Computed values

Task: estimate the r2SCAN result for GeS2 (P4_2/nmc, No. 137) (temperature: 300, carriers: holes, doping: 19).
Answer: best-to-worst-axis S²σ ratio at room temperature from AMSET, at the hole concentration that maximises the best-axis S²σ 105.9, dimensionless figure of merit at room temperature, optimized over hole concentration, for an assumed phonon thermal conductivity 0.83, deformation potential constant for holes 2.9 eV and ε_∞ (AMSET input) 5.6